DFT results

Y4Ga2O9 (P21/c, no. 14), V_Ga, site 4e at 0.09 0.67 0.39 / r2SCAN with HSE06 band edges (remark: further charges may be stable) / PL band width W(300 K) for electron capture by the -2 state: 0.71 eV
PbLu2Te4 (P2/m) / r2SCAN shifted to the HSE06 gap with spin–orbit coupling / calculated absorption onset relative to the band gap: 0.37 eV / direct optical absorption onset E_onset at 10 μm⁻¹: 2.13 eV / absorption coefficient at 589 nm from direct transitions: 9.3 per μm / ideal solar cell efficiency η (thickness L = 0.5 μm, direct absorption): 23.0 %
NaYZrS4 (P2/m) / HSE06 / calculated band gap: 2.00 eV
SrPbBi4O8 (Cm, no. 8) / rev-vdW-DF2 / formation energy from the elements: -1.59 eV per atom
LaAlSn2 (P4/mmm) / r2SCAN / 5s-projected electron count per Sn site in the occupied bands: 1.4 / DOS-weighted average of E − E_F over occupied Sn 5s states: -7.04 eV / 5p-projected electron count per Sn site in the occupied bands: 2.4 / DOS-weighted average of E − E_F over occupied Sn 5p states: -2.68 eV
MgCd2Te3 (Cc), Al on Mg's site, in the growth that favours it most / r2SCAN+rVV10 with HSE06 band edges / defect formation energy at the valence band maximum (q = +1): -1.14 eV / defect formation energy at the valence band maximum (q = 0): 0.99 eV / defect formation energy at the valence band maximum (q = -1): 3.62 eV
FePt2O6 (P-31m) / r2SCAN / minimum Pt–O interatomic distance: 1.99 angstrom / minimum Fe–O interatomic distance: 2.04 angstrom
SmPdSn (Pnma, no. 62), (100) surface plane, top layer Sm, then PdSn / r2SCAN / direction-averaged surface stress (tensile positive): 0.7 N/m
AuGaCl5 (C2/c, no. 15) / r2SCAN+rVV10 / density of states at the Fermi level: 0.059 per eV per atom
SnHF3 (P21/c, no. 14) / r2SCAN+rVV10 / mean net atomic charge of Sn from Bader analysis: 1.62 e / mean net atomic charge of H from Bader analysis: 0.75 e / mean net atomic charge of F from Bader analysis: -0.79 e
Sb4Se3S3 (P21/m, no. 11) / r2SCAN+rVV10 / mass-specific isochoric heat capacity at 298 K: 0.289 J/(g K)
TlUO3 (Pm-3m, no. 221) / r2SCAN+U / minimum U–O interatomic distance: 2.17 angstrom / minimum Tl–O interatomic distance: 3.06 angstrom